TeO3 in Pnma / r²SCAN+rVV10 / magnetic moment per formula unit 0.00 μB
Ba2YV3O8 in Pmmm / r²SCAN+U / magnetic moment per formula unit 0.00 μB
VTiCa₂N₄ in P4mm / DFT (r2SCAN) / magnetic moment per formula unit 0.00 μB
ThAl₂CaO₆ in Pmc2₁ / DFT (r2SCAN) / magnetic moment per formula unit 0.00 μB
Rb2AuCd in R3m / vdW-DF3-opt2 / magnetic moment per formula unit 0.00 μB
VCaSi₂O₆ in C2/c / hybrid DFT (HSE06) / magnetic moment per formula unit 0.00 μB
TlY₄S₂ in Cmcm / DFT (r2SCAN) / magnetic moment per formula unit 0.00 μB
CaZnAs4 in I41/a / DFT (r2SCAN) / magnetic moment per formula unit 0.00 μB
Ti2VO6 in P42/mnm / hybrid DFT (HSE06) / magnetic moment per formula unit 0.00 μB
ThPt5Sn in R-3m / DFT (r2SCAN) / magnetic moment per formula unit 0.00 μB
Sr₂BaO₃ in P-3m1 / r²SCAN0 / magnetic moment per formula unit 0.00 μB
RePTe in Pmn2₁ / r²SCANh / magnetic moment per formula unit 0.00 μB
Pt₂CoFe in Pmm2 / DFT (r2SCAN) / magnetic moment per formula unit 6.05 μB
IrAg₂Cl₂F₄ in P-1 / DFT (r2SCAN) / magnetic moment per formula unit 0.00 μB
GaCoNa₂O₄ in Pc / hybrid DFT (HSE06) / magnetic moment per formula unit 0.00 μB
Ca₂SrO₃ in P-3m1 / DFT (r2SCAN) / magnetic moment per formula unit 0.00 μB